DFT results

Task: estimate the r2SCAN+rVV10 result for Ag$_{2}$CdGeTeSe$_{3}$ [No. 8].
Answer: shear modulus 13.0 GPa, Young's modulus 35.8 GPa, Poisson ratio 0.37, density 5.84 g/cm³, hydrostatic bulk modulus 46.3 GPa and universal anisotropy index 0.96

Q: What does DFT (r2SCAN) give for SrPt$_{2}$Al$_{3}$ [No. 12]?
A: The shear modulus is 44.4 GPa, the Young's modulus is 117 GPa, the Poisson ratio is 0.31, the density is 8.10 g/cm³, the hydrostatic bulk modulus is 104 GPa and the universal anisotropy index is 0.34.

Task: estimate the r2SCAN+rVV10 result for Pb$_{2}$UO$_{5}$ [No. 14].
Answer: shear modulus 21 GPa and Young's modulus 58 GPa

Q: What does DFT (r2SCAN) give for Ti$_{2}$AlC [No. 166]?
A: The shear modulus is 105 GPa, the Young's modulus is 253 GPa, the Poisson ratio is 0.20, the density is 4.02 g/cm³, the hydrostatic bulk modulus is 142 GPa and the universal anisotropy index is 0.61.
In the lab, Ti2AlC (211 MAX phase, P63/mmc) shows a density of 4.1 g/cm³. In the lab, Ti2AlC (MAX phase, P63/mmc) shows a bulk modulus of 144 GPa. In the lab, Ti2AlC (P63/mmc) shows a shear modulus of 119 GPa (polycrystal, 298 K, resonant ultrasound spectroscopy), a Young's modulus of 270 GPa (ceramic) and a Poisson's ratio of 0.19.